Simulation summary

Crystal & Symmetry & Functional & Remark & Total spin moment [μB/formula unit] \\
\hline
Lu₃RhO₆ & R3̄, rhombohedral & r2SCAN & - & 0.00 \\
Ca₄Ga₇AlO₁₆ & Pmn2₁, orthorhombic & r2SCAN & - & 0.00 \\
Cs₂(N₃)Br & P4/mbm, tetragonal & r2SCAN+rVV10 & - & 0.00 \\
K2BeSe2 & Ibam & r2SCAN & - & 0.00 \\
Ti₂₉N₃₅ & P1̄, triclinic & OFR2 & - & 0.00 \\
Ag3GeF9 & C2/c & r2SCAN & - & 0.00 \\
PdSb₂ (palladium diantimonide) & Pa3̄, cubic & r2SCAN & - & 0.00 \\
MgZnV2O6 & Amm2 & DD-PBE0 & another spin order may be lower & 2.0 \\
L11 CoPt & - & PBEsol & - & 2.14 \\
VFe₅Co₄ & P4/mmm, tetragonal & PBEsol & doubtful; another spin order may be lower & 17.77 \\
MgMnO₂ & R3̄m, rhombohedral & LDA+U & not the ground state & 5.0 \\
Hf3MnFe8 & R3m & r2SCAN & - & 19.05 \\
WSeBr₄ & Cc, monoclinic & r2SCAN+rVV10 & - & 0.00 \\
SmYGe₂ & Cmcm, orthorhombic & r2SCAN & 4f moments left out; the magnetic order is undecided & 0.15 \\
ScBiFe₂O₆ & C2/m, monoclinic & WC & another spin order may be lower & 3.71 \\
Sr2GaTaO6 & Fm-3m & PBE & - & 0.00 \\